Simulation summary

According to r2SCAN meta-GGA, monoclinic Co2Ge4La3 in C2/m, #12 has an electronic DOS at the Fermi energy of 0.52 per eV per atom.
At the HSE06 hybrid DFT level, a statistically disordered mixed crystal of W0.033Si0.967C in F-43m, #216 shows a computed band gap E_g of 0.59 eV.